[r²SCAN] fergusonite ErO4Ta (C2/c, monoclinic): electron density of states mass = 3.1 m_e, effective density of conduction states at 300 K = 1.4e+20 per cm³, distance to the next conduction band = 0.08 eV, hole mass = 2.3 m_e, hole density of states mass = 2.8 m_e, effective density of valence states at 300 K = 1.2e+20 per cm³
[r²SCAN] Ca3Ag4Ge4 (Immm): field gradient Vzz (Ag) = -3.68 ×10²¹ V/m², field gradient's asymmetry (Ag) = 0.79
[r²SCAN] ordered Ge0.5Si0.5O2 (Cmmm, orthorhombic): longest distance from Ge to its first shell of neighbours = 1.918 Å
[r²SCAN] HfMoSn (I4mm): electrons per atom (filled shells, Sn 5p) = 2.7, band centre from the Fermi level (filled shells, Sn 5p) = -3.51 eV
[r²SCAN] IO6Sc2 (P42/mnm, tetragonal): field gradient Vzz (Sc) = 2.74 ×10²¹ V/m², field gradient's asymmetry (Sc) = 0.44, quadrupole coupling size (Sc) = 14.6 MHz, highest NQR line (Sc) = 3.07 MHz, field gradient Vzz (I) = -3.80 ×10²¹ V/m², field gradient's asymmetry (I) = 0.19
[r²SCAN+rVV10 shifted to the HSE06 gap] C8H18N2O4 (P-1, triclinic): onset of direct absorption at 1 per μm = 7.24 eV, calculated onset above band gap = 0.47 eV, onset of direct absorption at 10 per μm = 7.75 eV, direct absorption at 589 nm = 0.00 per μm, efficiency of an ideal solar cell 0.5 μm thick by direct absorption = 0.0 %
[r²SCAN+rVV10] (NH4)2PdCl6 (P21/c): energy above hull = 0.0 meV/atom, cohesive energy = 3.11 eV/atom, density = 2.57 g/cm³ [experiment: (NH4)2PdCl6 (phase not stated): density = 2.418 g/cm³ (298 K, cubic)]
[r²SCAN+rVV10 with HSE06 band edges] NbGa3 (101) on AlSb (110) (remark: this method failed a lab check: a barrier's change between two metals on one substrate): electron barrier = 1.00 eV, hole barrier = 0.55 eV